Calculated properties

crystal, symmetry, system, method, remark, result
C2H8CaO6P2, #15, -, r2SCAN+rVV10, -, calculated layer band gap 6.08 eV; calculated layer least direct gap 6.26 eV
C4H6MnN6O3, #14, -, r2SCAN+rVV10, -, Curie Weiss temperature -11 K
C4H6O2Se2, P-1, -, rVV10, -, calculated smallest direct gap 1.573 eV
ZnMo2O7, #4, Al_Zn center, r2SCAN with HSE06 band edges, further charges may be stable, zero phonon line (hole capture at charge 0) 3.48 eV; relaxation energy (hole capture at charge 0) 0.85 eV; mean phonon energy (hole capture at charge 0) 90 meV; lower bound on the Huang Rhys factor (hole capture at charge 0) 9.5; classical barrier to nonradiative capture (hole capture at charge 0) 2.04 eV; emission peak if radiative (hole capture at charge 0) 2.64 eV
Ca2Pd2P, Immm, -, DFT-r2SCAN, -, absorption of a small sphere in water (400 to 700 nm) 19 μm²/μm³; absorption of a small sphere in water (700 to 1350 nm) 5.0 μm²/μm³
nickel(II) selenide, #164, "atomically thin sheet, 1-layer slab", DFT (LDA), -, cleavage energy 0.27 J/m2
Y6Pd2Si, P-62m, -, DFT-r2SCAN, -, nearest neighbours (Y–Pd) 2.91 Å; nearest neighbours (Y–Si) 3.00 Å
TiV2P, #63, -, DFT-r2SCAN, -, mean Bader basin volume (Ti) 11.1 Å³; mean Bader basin volume (V) 12.9 Å³; mean Bader basin volume (P) 17.9 Å³
Mg4PtSi2, #166, -, DFT-r2SCAN, "metallic, and in good metals electrons carry most of the heat", bulk over shear modulus 1.81; longitudinal sound speed 5.37 km/s; transverse sound speed 3.03 km/s; mean sound speed 3.37 km/s; Debye temperature 369 K; minimum lattice thermal conductivity 0.86 W/(m K)
antimony monophosphide, #160, "neutral Vac_Sb center, in the antimony-rich limit, using a cell of 32 atoms", r2SCAN+D3(BJ)-ATM, doubtful, defect formation energy 1.80 eV
Cu2Th2O7, Fd-3m, -, r2SCAN+U, -, "gain of the lowest order found, collinear or not, over the try's own 0.0 meV per magnetic atom; gain of a non-collinear order with the crystal held 0.0 meV per magnetic atom; gain of a non-collinear order over the lowest collinear one 0.0 meV per magnetic atom; gain of a non-coplanar order over the lowest flat or collinear one 0.0 meV per magnetic atom; lead of the lowest order, collinear or not, over parallel spins 82 meV per magnetic atom; magnetisation with spins free to turn 0.00 T"
SrMg3SnN4, #8, "+2.25% biaxial strain in (001), no Poisson relaxation", DFT-HSE06, without LO-TO splitting, top optical phonon 703 cm-1
Sr3Pt2Ge4, C2/m, -, DFT-r2SCAN, -, resistivity times mean free path along worst axis 188 ×10⁻¹⁶ Ω m²
(100)-oriented TiPt2Cu surface, #139, slab thickness = 3.9 Å, DFT-r2SCAN, -, surface energy 2.31 J/m2
HfNi2Ga/germanium(110), -, -, r2SCAN with HSE06 band edges, this method failed its lab check, electron barrier 0.38 eV; hole barrier 0.27 eV
LiGaTe2, I4/mcm, -, PET-OMAD-S (machine-learned potential), -, lowest optical phonon at the zone centre (negative if imaginary) -74.97 cm⁻¹
F-43m ZnS(110) on F-43m BN(110), -, -, r2SCAN+rVV10, -, work of separation 0.21 J/m²; shortest distance across 2.05 Å; interface dipole -0.30 eV
PdInSn3, C2/m, -, DFT-r2SCAN, -, mean Bader charge (Pd) -0.88 e; mean Bader charge (In) 0.33 e; mean Bader charge (Sn) 0.18 e
CuInSbSe4, #74, in the unit cell of CuInSbS4, DFT-PBEsol, -, calculated band gap 0.00 eV
CuScSeS, C2/m, -, DFT-r2SCAN, -, electron density of states mass 3.2 m_e; effective density of conduction states at 300 K 1.4e+20 per cm³; distance to the next conduction band 0.21 eV; hole mass 0.46 m_e; hole density of states mass 0.55 m_e; effective density of valence states at 300 K 1e+19 per cm³
Ga2SiSe, #122, Mg_Ga center, DFT-HSE06, -, transition level above valence band (0/-1) 0.58 eV; transition level below conduction band (0/-1) 1.18 eV
NbNi12Zn3, #123, -, DFT-r2SCAN, -, log moment slope with log volume 0.88; hydrostatic bulk modulus 201 GPa
SrAg2Al10, #69, -, DFT-r2SCAN, -, absorption of a small sphere in water (400 to 700 nm) 7.0 μm²/μm³; absorption of a small sphere in water (700 to 1350 nm) 2.0 μm²/μm³
Y3RhGa3Sn2, -, "thin film exposing the (10-10) face, roughly 12 angstroms thick, using the ordered phase's crystallographic axes, outermost tin atoms replaced by germanium", DFT-PBEsol, -, work function 3.21 eV